orthorhombic intermetallic Ca₃Mg₄Ga₄ in Immm, #71 by r2SCAN => C44 22.7 GPa, C55 29.9 GPa, C66 44.0 GPa
R3m NiS(10-11) on P-3m1 Ge2Sb2Te5(0001) by r2SCAN+rVV10 => minimum distance across the interface d_min 2.59 Å